DFT results

With r2SCAN, we obtain for Mn4FeGa [C2/m, No. 12] a number of electrons in occupied 4p states per Ga atom of 2.9 and an occupied Ga 4p band centre relative to EF of -3.58 eV.
Calculations on YFe(AsO4)2 [I-4m2] with r²SCAN+U yield a rate of change of the band gap with pressure of 31.3 meV/GPa, a calculated dE_g/d ln V of -4.34 eV, a calculated logarithmic volume derivative of the minimum direct bandgap of -4.09 eV, a volume dependence of the magnetic moment, ∂ln m/∂ln V of 0.03 and a bulk modulus of 139 GPa.
With r²SCAN+DMFT at 600 K with U = 4.5 eV, J = 0.7 eV and a fixed double counting, we obtain for Cr3P [I-4, No. 82] (u: 4.5, j: 0.7, double counting: fixed, bands: r2scan, kelvin: 600) a smaller of the magnetic-ion shares of the valence and conduction band edge states in DMFT, taken as 0 when no gap exists or a wide band sets it of 0.00 %.
With PBEsol, we obtain for SrTiSb [I4/mmm, No. 139] a lowest optical phonon frequency at Γ (imaginary shown as negative) of 80.96 cm-1.